Calculated properties

La6InBi2Te3 [C2/m] by r2SCAN+rVV10 -> cell volume (Z = 2) 841.4 Å³
GeSb2Se4 [R-3m] by r2SCAN -> cell volume (hexagonal axes, Z = 3) 510.3 Å³